{"compound": "Ac₃Si₂S₈I", "space_group": "C2/c, #15", "system": "Si-on-S antisite (SiS), 8f site at (0.22, 0.43, 0.41), most favorable growth conditions for the defect", "method": "r2SCAN+rVV10 with HSE06 band edges", "remark": "further charges may be stable", "defect formation energy at the valence band maximum (q = -2) [eV]": 8.54}
{"compound": "Ga3AlN4", "space_group": "Pmn21", "method": "HSE06", "cell volume per atom [Å³/atom]": 11.1}